Calculations on MgCdZn$_{2}$ (#139) with PET-MAD-S 1.6 (machine-learned potential) yield a cell volume of 140.3 Å³ and a number of formula units Z of 2.

Calculations on TcPt4 (I4/m) with r2SCAN yield a unit-cell volume (80 atoms) of 1206 Å³ and a volume per atom of 15.07 Å³.